Calculated properties

Q: What does DFT (PBEsol) give for Ag2CdPbS4 (I-42m)?
A: The unit-cell volume (16 atoms) is 392.2 Å³.

Task: estimate the hybrid DFT (HSE06) result for Na2HgO2 (I4/mmm).
Answer: unit-cell volume (10 atoms) 156.3 Å³

Q: What does SevenNet-l3i5 (machine-learned potential) give for Ga2Al6P6BiSb (Cm)?
A: The unit-cell volume is 739.4 Å³ and the number of formula units Z is 2.

Q: What does DFT (PBEsol) give for MgNi3Pd4 (P4/mmm)?
A: The unit-cell volume (Z = 2) is 211.0 Å³.

Q: What does hybrid DFT (HSE06) give for rutile-type ZrO2?
A: The unit-cell volume is 76.50 Å³ and the number of atoms in the cell is 6.

Task: estimate the DFT (r2SCAN) result for PrCrB4 (Pbam).
Answer: unit-cell volume (Z = 4) 257.5 Å³

Task: estimate the DFT (PBEsol) result for Na3MoO4Cl (P4/nmm).
Answer: unit-cell volume (Z = 2) 298.6 Å³ and volume per atom 16.59 Å³

Q: What does PET-OMat-S (machine-learned potential) give for AlRhCo2 (Pmmm)?
A: The unit-cell volume (Z = 1) is 49.44 Å³ and the volume per atom is 12.36 Å³.

Task: estimate the DFT (PBE) result for Ag3Bi (Pm-3m).
Answer: unit-cell volume 83.98 Å³, number of atoms in the cell 4 and volume per atom 21.00 Å³

Task: estimate the PET-OMat-S (machine-learned potential) result for CrCdO6I (P312).
Answer: unit-cell volume 114.5 Å³, number of formula units Z 1 and volume per atom 12.73 Å³

Task: estimate the PBE+D3(BJ) result for GaB3N3Sb (Pmm2).
Answer: unit-cell volume 103.6 Å³ and number of formula units Z 1

Q: What does HSE06+D3 give for BiNbO4 (Pnna)?
A: The unit-cell volume is 323.5 Å³ and the number of formula units Z is 4.